First-principles data

When the (100) surface plane of Heusler Pd2HfAl (half a layer of Pd termination above HfAl) is calculated with DFT (r2SCAN), the E_surf is 2.01 J/m².
When the (211) surface of Ba12Ga3O4 (Im-3) is calculated with r2SCAN+rVV10 (remark: perhaps lowered by a distortion), the E_surf is 0.57 J/m².
When the (120) surface plane of Ti2V2O7 (P-1) is calculated with DFT (r2SCAN), the E_surf is 1.08 J/m².
We ran DFT (r2SCAN) on the (101) surface of SrRuO4 (I41/a) (ending in O over O, Ru and O) and found that its E_surf is 0.70 J/m².
When the (10-10) surface plane of Zr6CuAs2 (P-62m) (t_film = 19.2 Å) is calculated with r2SCAN+SOC (remark: doubtful: it includes the strain energy of another functional's geometry), the E_surf is 1.69 J/m².
When the (110) surface plane of MgHf2In3 (P4/mmm) (t_film = 4.4 Å) is calculated with vdW-DF3-opt1 (remark: doubtful: it includes the strain energy of another functional's geometry), the E_surf is 1.23 J/m².
When the (100) surface of Ag2MgGaF7 (Imma) is calculated with DFT (r2SCAN), the E_surf is 0.80 J/m².
We ran DFT (r2SCAN) on the (001) surface plane of W3Si2 (I4/mmm) and found that its E_surf is 2.13 J/m².
We ran DFT (r2SCAN) on the (11-20) surface plane of 6H-SiC and found that its E_surf is 3.09 J/m². In the lab, SiC (hexagonal, P63mc) shows a mean surface energy of 3 J/m².
We ran DFT (r2SCAN) on the (100) surface plane of Zr3As (P4_2/n) and found that its E_surf is 1.84 J/m².
We ran r2SCAN+rVV10 on the (001) surface plane of NH4Sn(SO4)F (P2_1/c) (HO (out of HO2) termination above O, NS (out of NHS), H (out of NHS), O, 2 H, F, O (out of HO2), Sn, Sn, HO2, F, O, 2 H, O, NHS, NHS, O, 2 H, O, F, HO2 and Sn) and found that its E_surf is 0.45 J/m².
We ran DFT (r2SCAN) on the (010) surface plane of Bi2MnScO6 (C2/c) and found that its E_surf is 0.88 J/m².
We ran r2SCAN+rVV10 on the (101) surface plane of Al3Ge10P3 (Pmm2) (remark: may be polar) and found that its E_surf is 1.31 J/m².
We ran r2SCAN+rVV10 on the (11-2) surface plane of KSc(SO4)2 (C2/m) and found that its E_surf is 0.49 J/m².
We ran MACE-MPA-0 (machine-learned potential) on the (100) surface of LaPd7As2 (I4/mmm) (8.3 Å film) and found that its E_surf is 0.98 J/m².
When the (100) surface plane of LaPtPdAl2 (P4/nmm) (t_film = 8.7 Å) is calculated with PET-MAD-S 1.6 (machine-learned potential), the E_surf is 1.35 J/m².
When the (112) surface plane of NaMg4V3O12 (I-42d) is calculated with DFT (r2SCAN) (remark: may be polar), the E_surf is 1.10 J/m².
When the (11-20) surface of La3As2S (P-3m1) (12.8 Å film) is calculated with optPBE-vdW (remark: doubtful: it includes the strain energy of another functional's geometry), the E_surf is 1.22 J/m².
We ran DFT-PBEsol on the (100) surface plane of Ta2Co (I4/mcm) (t_film = 6.1 Å) and found that its E_surf is 3.25 J/m².
When the (001) surface plane of NiTe3 (P2/m) (non-spin-polarized) is calculated with r2SCAN+rVV10, the E_surf is 0.32 J/m².
When the (113) surface of CsAuGeS4 (P42/mnm) is calculated with DFT (r2SCAN) (remark: perhaps lowered by a distortion), the E_surf is 0.25 J/m².
When the (110) surface plane of diamond cubic Sn (Sn termination above Sn) is calculated with DFT (r2SCAN), the E_surf is 0.72 J/m². Experimentally, Sn (phase not stated) has a mean surface energy of 0.68 J/m² (at melting point).
We ran DFT (r2SCAN) on the (310) surface of Nd2Co3Al9 (Cmcm) (no spin) and found that its E_surf is 1.61 J/m².
We ran optB88-vdW on the (110) surface plane of GaInAs2 (Pmc2_1) (t_film = 10.7 Å) (remark: doubtful: it includes the strain energy of another functional's geometry) and found that its E_surf is 0.55 J/m².